Computed values

Fm-3m NbC(100)/Fm-3m TaN(100) interface
functional: r²SCAN+rVV10
work of separation: 3.50 J/m²
shortest distance across: 2.23 Å
contact potential: 0.585 eV

P-4m2 Ga2AsP(100) [zincblende (110)]/Cmcm BaPdS2(110) interface
functional: r²SCAN+rVV10
work of separation: 0.570 J/m²
shortest distance across: 2.43 Å
interface dipole: 1.62 eV